Calculated properties

compound	space group	case	theory	remark	result
CsMn2InBr6	C2/c, No. 15	-	r²SCAN+U+rVV10	-	average on-site plus induced spin moment μ_s per Mn 5 μ_B
lacunar spinel GaNb4S8	-	-	PBE0	-	net magnetic moment μ 0.00 Bohr magnetons per atom
Ag2CuAl3	Pm, No. 6	-	PET-OMat-S (machine-learned potential)	-	lowest zone-center optical phonon frequency (negative if imaginary) 73.08 cm⁻¹
Au8InGe2	C2/m, No. 12	-	DFT (r2SCAN)	-	plasma frequency ω_p 5.03 eV; RMS Fermi velocity 7.98 ×10⁵ m/s; λ × ρ_0 16.5 ×10⁻¹⁶ Ω m²; minimum plasma frequency 4.80 eV; largest principal plasma frequency 5.21 eV; ρλ product along the best axis 15.5 ×10⁻¹⁶ Ω m²
Cs3Sr2PbBr9	P-3m1, No. 164	-	r²SCAN+rVV10	-	effective mass of electrons in the (001) plane 0.50 m_e; conduction-band effective mass along c 2.3 m_e
Pd3PtAg2	P21/m, No. 11	-	DFT (r2SCAN)	-	plasma frequency ω_p 4.64 eV; RMS Fermi velocity 3.65 ×10⁵ m/s; λ × ρ_0 9.89 ×10⁻¹⁶ Ω m²; minimum plasma frequency 3.60 eV; largest principal plasma frequency 5.76 eV; ρλ product along the best axis 6.21 ×10⁻¹⁶ Ω m²
ordered ZnSnAs1.5P0.5	C2, No. 5	antimony at the tin position	hybrid DFT (HSE06)	-	E(0/+) - E_VBM 0.97 eV; E_CBM - E(0/+) 0.00 eV
Fe3Zn	Cmmm, No. 65	-	DFT (r2SCAN)	-	Fe 3d projected DOS at the Fermi level (states/eV per Fe atom) 0.36; Zn 3d projected DOS at the Fermi level (states/eV per Zn atom) 0.008
Si29C31	Cm, No. 8	-	a fit to the RPA's screening (on r²SCAN's bands)	-	range-separation parameter 1.42 Å⁻¹
Tb2SI2	R-3m	-	rev-vdW-DF2	4f levels left out	isolated-layer ionization energy IE (work function if metallic) 3.84 eV; calculated bulk-to-monolayer band-gap widening 0.00 eV; work function difference ΔΦ between the two faces of a free-standing layer 0.00 eV
zirconium carbosulfide MAX phase	P63/mmc, No. 194	(11-20) surface, 8.5 Å film	DFT (r2SCAN)	-	mean nearest-neighbour (NN) spacing 2.334 Å; slab thickness between the outermost nuclei 7.267 Å; shortest interatomic distance 2.218 Å
CaZn4Ge3	P4/mmm, No. 123	-	DFT (r2SCAN)	-	cell volume per atom 18.6 Å3/atom